Formula; Symmetry; Functional; Result
Al3ZnSr; I4mm; r2SCAN; "energy above the hull (EAH) 0.0 meV atom⁻¹; cohesive energy 3.13 eV atom⁻¹; density of states at the Fermi level 0.24 per eV per atom; unrenormalised electronic heat capacity coefficient 2.90 mJ/(mol K²); mass density 3.70 g/cm3"
AmInCs2I6; Fm-3m; r2SCAN+rVV10; "energy above the hull (EAH) 56 meV atom⁻¹; cohesive energy 2.91 eV atom⁻¹; density of states at the Fermi level 0.42 per eV per atom; unrenormalised electronic heat capacity coefficient 9.9 mJ/(mol K²); mass density 4.78 g/cm3; heat of formation with spin-orbit effects included -1.339 eV atom⁻¹"